First-principles data

tetragonal HfO8Si2Zr (space group I-4m2) | WC | unit-cell volume: 259.9 Å³ | number of formula units Z: 2
rhombohedral HgPbSeTe (space group R3m) | r2SCAN | unit-cell volume (hexagonal axes): 360.9 Å³ | number of formula units Z: 3
tetragonal AlGaSb2 (space group P-4m2) | PBE+D3(BJ) | unit-cell volume: 115.4 Å³ | number of formula units Z: 1
SrFe2O6 (space group P-31m) | PBEsol+U | unit-cell volume (Z = 1): 111.8 Å³
orthorhombic MoNi5Pt6 (space group Immm) | r2SCAN | unit-cell volume: 322.3 Å³ | number of formula units Z: 2
2H-AlAuO2 (space group P63/mmc) | HSE06 | unit-cell volume: 88.92 Å³ | number of formula units Z: 2
orthorhombic zirconia (space group Pbcn) | r2SCAN | unit-cell volume (Z = 4): 149.3 Å³
rhombohedral GeSn (space group R-3m) | PET-OMAD-S (machine-learned potential) | unit-cell volume (hexagonal axes): 345.2 Å³ | number of formula units Z: 6
trigonal HfO6TiZr (space group P3m1) | HSE06+D3(BJ) | unit-cell volume: 115.2 Å³ | number of formula units Z: 1
monoclinic Bi3S2SbSe2Te2 (space group Cm) | rev-vdW-DF2 | unit-cell volume (Z = 2): 590.4 Å³
YFeBC (space group P4mm) | PBEsol | unit-cell volume (8 atoms): 95.17 Å³
tetragonal Mo3Sn (space group P4/mmm) | N12 | unit-cell volume (4 atoms): 65.90 Å³
cubic Au4Cs12K3 (space group Im-3m) | r2SCAN | unit-cell volume (38 atoms): 3086 Å³ | volume per atom: 81.21 Å³
monoclinic C3Si5Sn2 (space group Cm) | PBEsol | unit-cell volume: 319.2 Å³ | number of atoms in the cell: 20
ZnAl (space group R-3m) | PBEsol | unit-cell volume (hexagonal axes, Z = 3): 91.82 Å³
cubic niobium (space group Im-3m) | SevenNet-l3i5 (machine-learned potential) | unit-cell volume: 36.62 Å³ | number of atoms in the cell: 2